Computed values

Within LAK, rhombohedral In2PAs (R3m, rhombohedral) is found to have a volume of the conventional unit cell (hexagonal axes) of 679.2 Å³ and a number of formula units Z of 6.